Within PET-OMat-S (machine-learned potential), Cd3BeTe4 in Amm2 is found to have a cell volume of 521.4 Å³ and a number of formula units Z of 2. Within r²SCAN+rVV10, V2CsF6 in Imma is found to have a cell volume of 564.5 Å³ and a number of formula units Z of 4.